First-principles data

At the PBE level, hexagonal ZnS shows a conventional cell volume of 80.78 Å³, a number of atoms in the cell of 4 and a volume per atom of 20.20 Å³.

According to PW91, HgCdTe2 (space group #160) has a unit cell volume (hexagonal axes) of 437.9 Å³, a number of formula units Z of 3 and a volume per atom of 36.49 Å³.

At the EAM (force field) level, NiPd2Co (space group #10) shows a conventional cell volume (4 atoms) of 52.81 Å³ and a volume per atom of 13.20 Å³.

According to r2SCAN+rVV10, MnGdKS3 (space group #63) has a unit cell volume (Z = 4) of 597.8 Å³.

At the r2SCAN+rVV10 level, Y9Sb5O5 (space group P4/n) shows a cell volume V of 850.1 Å³ and a number of atoms in the cell of 38.

At the MEAM (force field) level, Al3Ni (space group #2) shows a unit-cell volume of 56.33 Å³, a number of atoms in the cell of 4 and a volume per atom of 14.08 Å³.

According to LDA, zinc-blende SnC has a conventional cell volume of 124.9 Å³ and a number of formula units Z of 4.

At the SevenNet-l3i5+D3(BJ) (machine-learned potential) level, K4SbTaO6 (space group #143) shows a volume of the unit cell (12 atoms) of 204.9 Å³.

At the PBEsol level, ZrAg2MgSe4 (space group #82) shows a unit cell volume of 424.6 Å³ and a number of atoms in the cell of 16.

At the SCAN level, SrRu2O6 (space group P63/mcm) shows a volume of the conventional unit cell of 245.4 Å³ and a number of atoms in the cell of 18.

According to PBEsol, AlY (space group #63) has a conventional cell volume of 190.5 Å³, a number of formula units Z of 4 and a volume per atom of 23.81 Å³.

At the r²SCAN level, BaErCuSe3 (space group Cmcm) shows a conventional cell volume (Z = 4) of 611.5 Å³.